Calculated properties

formula, symmetry, method, result
ScRh4Al3, R-3m, r2SCAN, "volume of the unit cell (hexagonal axes, 24 atoms) 335.8 Å³; volume per atom 13.99 Å³"
cubic Ag1 Sc5 Se8, #216, r2SCAN, volume of the unit cell (Z = 4) 1419 Å³
claudetite (arsenic trioxide), #14, "MACE-MPA-0 (a learned potential that was trained on PBE), at its own relaxed structure and not DFT's", volume of the unit cell 369.8 Å³; number of atoms in the cell 20
hexagonal Al1 Co1 Ga3 Ru1 Sc3, #174, PBEsol, volume of the unit cell 145.1 Å³; number of atoms in the cell 9; volume per atom 16.13 Å³
tetragonal S3 Si1 Y4, #139, r2SCAN, volume of the unit cell (Z = 2) 355.0 Å³
tetragonal La3 N3 O4 Ti2, #119, PBEsol, volume of the unit cell 312.9 Å³; number of atoms in the cell 24; volume per atom 13.04 Å³
tetragonal Al2 Fe1 Ta1, #129, r2SCAN, volume of the unit cell 120.2 Å³; number of atoms in the cell 8
triclinic calcium zinc phosphate, #2, HSE06, volume of the unit cell 336.2 Å³; number of atoms in the cell 26
rhombohedral Cd4 Se2 Sn1 Te3, #160, HISS, volume of the unit cell (hexagonal axes) 791.1 Å³; number of atoms in the cell 30
rhombohedral Na3PO4·3H2O, #146, r2SCAN, volume of the unit cell (hexagonal axes) 453.4 Å³; number of formula units Z 3; volume per atom 8.890 Å³
tetragonal C3 Si5, #121, MS-PBEl, volume of the unit cell (Z = 2) 200.9 Å³
Pb2Cd2BeSe5, Cm, r2SCAN, volume of the unit cell (20 atoms) 573.9 Å³